DFT results

scandium zirconium nitride Sc4ZrN5 (space group #87)
functional: r2SCAN
net moment per formula unit: 0.00 μB

Co4Pd2PtMn2 intermetallic (space group #12)
functional: r2SCAN
remark: another spin order may be lower
total spin moment per formula unit: 15.89 μB

olivine lithium nickel phosphate
functional: PBE+D3
remark: D3 may have made this false; in its own antiferromagnetic order
net moment: 0.00 μB/formula unit

antimony trifluoride (space group #41)
functional: PBE0
magnetic moment: 0.00 μB/formula unit